crystal  symmetry  functional  heat capacity at constant pressure at 300 K by a learned potential [J/(mol K)]  experiment
orthorhombic In₄PdNa  Pmma, no. 51  a learned potential, quasi-harmonic to first order, at constant pressure, on a structure that the potential relaxed and DFT didn't  152.4  -
monoclinic IrTh₂Ge₂  C2/m, no. 12  PET-MAD, quasi-harmonic to first order, at constant pressure (on a structure that the potential relaxed and DFT didn't)  122.5  -
LaRh6CuGa9  I4mm  a learned potential, quasi-harmonic to first order, at constant pressure, on a structure that the potential relaxed and DFT didn't  413  -
orthorhombic AgNaS  Cmcm, no. 63  a learned potential, quasi-harmonic to first order, at constant pressure, on a structure that the potential relaxed and DFT didn't  73.5  -
cubic Co₄LuCe  F4̄3m, no. 216  a learned potential, quasi-harmonic to first order, at constant pressure, on a structure that the potential relaxed and DFT didn't  146.4  -
monoclinic K₄OBr₂  C2/m, no. 12  PET-MAD, quasi-harmonic to first order, at constant pressure, on a structure that the potential relaxed and DFT didn't  177.8  -
orthorhombic NiMgF₄  Cmmm, no. 65  PET-OMat, quasi-harmonic to first order, at constant pressure (on a structure that the potential relaxed and DFT didn't)  127.2  -
tetragonal MoSm₂SiO₈  I4̄m2, no. 119  a learned potential, quasi-harmonic to first order, at constant pressure, on a structure that the potential relaxed and DFT didn't  221  -
tetragonal BaCs₂Br₄  I4̄2d, no. 122  a learned potential, quasi-harmonic to first order, at constant pressure, on a structure that the potential relaxed and DFT didn't  184.1  -
orthorhombic Ti₃LiN₄  Cmmm, no. 65  PET-OMAD, quasi-harmonic to first order, at constant pressure (on a structure that the potential relaxed and DFT didn't)  144.0  -
hexagonal HgAuYb  P6̄2m, no. 189  PET-OMat, quasi-harmonic to first order, at constant pressure, on a structure that the potential relaxed and DFT didn't  77.4  -
monoclinic niobium diphosphide (NbP2)  C2/m, no. 12  PET-OMAD, quasi-harmonic to first order, at constant pressure (on a structure that the potential relaxed and DFT didn't)  65.4  -
tetragonal ZrGeSb  P4/nmm, no. 129  PET-OMAD, quasi-harmonic to first order, at constant pressure (on a structure that the potential relaxed and DFT didn't)  72.6  -
beta″-Al₃Mg  -  PET-OMat, quasi-harmonic to first order, at constant pressure (on a structure that the potential relaxed and DFT didn't)  97.2  -
rhombohedral Sr₂PI  R3̄m, no. 166  PET-OMAD, quasi-harmonic to first order, at constant pressure (on a structure that the potential relaxed and DFT didn't)  99.6  -
filled skutterudite Pt₄BaGe₁₂  -  a learned potential, quasi-harmonic to first order, at constant pressure, on a structure that the potential relaxed and DFT didn't  411  -
MnBO3  C2/c  a learned potential, quasi-harmonic to first order, at constant pressure, on a structure that the potential relaxed and DFT didn't  77.0  -
tetragonal Co₂CaB₂  I4/mmm, no. 139  a learned potential, quasi-harmonic to first order, at constant pressure, on a structure that the potential relaxed and DFT didn't  97.0  -
cubic HgNaSb  F4̄3m, no. 216  PET-OMAD, quasi-harmonic to first order, at constant pressure (on a structure that the potential relaxed and DFT didn't)  76.2  -
orthorhombic KSi₂N₃  Cmc2₁, no. 36  a learned potential, quasi-harmonic to first order, at constant pressure, on a structure that the potential relaxed and DFT didn't  93.0  -
cubic Ni₂Pa  Fd3̄m, no. 227  PET-MAD, quasi-harmonic to first order, at constant pressure, on a structure that the potential relaxed and DFT didn't  75.0  -
tetragonal Rh₂TbP₂  P4/nmm, no. 129  a learned potential, quasi-harmonic to first order, at constant pressure, on a structure that the potential relaxed and DFT didn't  114.5  -
cubic beryllium carbide (Be2C)  Fm3̄m, no. 225  a learned potential, quasi-harmonic to first order, at constant pressure, on a structure that the potential relaxed and DFT didn't  38.7  heat capacity 43.3 J/(mol K) (298 K)
orthorhombic Y₂CoCH₂  Immm, no. 71  PET-OMat, quasi-harmonic to first order, at constant pressure (on a structure that the potential relaxed and DFT didn't)  97.2  -